formula, symmetry, case, method, remark, result
ordered Mg0.5Cd0.5O, "R3m, rhombohedral", lithium at the magnesium position, DD-RSH-CAM, further charges may be stable, (-/0) CTL above the VBM 1.77 eV; (-/0) CTL below the CBM 1.68 eV
RhRb4O4, "I4/m, tetragonal", -, DFT (r2SCAN), -, energy above the convex hull 0.0 meV atom⁻¹; E_coh 3.47 eV per atom; crystallographic density Dx 3.98 g/cm3
Cu2Te2O5Br2, "P-4, tetragonal", at 300 K, DFT (r2SCAN), -, lattice thermal conductivity κL in the a direction 0.70 W m-1 K-1; lattice thermal conductivity κl in the b direction 0.70 W m-1 K-1; lattice thermal conductivity along the c axis 1.0 W m-1 K-1
Cu3MnSe2S2, C2, at 300 K, DFT (r2SCAN), -, cutoff frequency for 50% of the phonon heat transport 36 cm-1; cutoff frequency for 90% of the phonon heat transport 72 cm-1
SnSbAs2, "R3m, rhombohedral", "lead at the antimony position, 1 in 7", hybrid DFT (HSE06), -, density of states within about 0.4 eV of the Fermi energy 0.340 states/eV per atom
Ni2ZnSi2, C2/m, -, RPA@r²SCAN, -, formation energy per atom -0.20 eV per atom
YCuSe2, P3m1, -, DFT (r2SCAN), -, lattice parameter a 4.081 angstrom; lattice parameter c 6.409 angstrom
FeGeN2, "P63/mmc, hexagonal", -, PET-OMat-S (machine-learned potential), -, min. optical phonon freq. at Γ (imag. as negative) 80.25 cm-1
V2Ba2Se5, "C2/m, monoclinic", -, DFT (r2SCAN), -, mean atomic volume 29.0 Å³ per atom
CmO2, Fm-3m, -, PBEsol+U, doubtful, density of states within about 0.2 eV of the Fermi energy 0.612 states/eV per atom; Fermi-surface average of vF 2.239 10⁵ m/s; spin polarization near the Fermi level 100 %
Cd2BeSe3, "P3m1, trigonal", -, DFT (PBEsol), -, min. optical phonon freq. at Γ (imag. as negative) 23.15 cm-1
Zn2Fe3VO8, C2/m, "(100) surface, ending in Zn over Fe2O4, from the bulk band edges", r²SCAN+U, -, surface electron affinity χ 3.36 eV
Li2CuMgF6, P1, -, DFT (r2SCAN), -, formation energy per atom -2.94 eV per atom
Ba8Ca8Mo7SeF56, P1, -, r²SCAN+U, -, theoretical VBM–CBM gap 1.60 eV
GaNbO4, I41md, -, DFT (r2SCAN), -, Pugh's ratio B/G 2.28; P-wave velocity VP 7.81 km s⁻¹; shear sound velocity 4.11 km s⁻¹; Debye velocity 4.59 km s⁻¹; ΘD 617 K; lower limit of lattice thermal conductivity 1.8 W m-1 K-1
NpOS, "P4/nmm, tetragonal", "neutral neptunium vacancy, 24-atom cell", DFT (PBEsol), -, average outward displacement of the defect's nearest neighbors 0.158 angstrom; largest displacement magnitude among host-lattice atoms 0.158 angstrom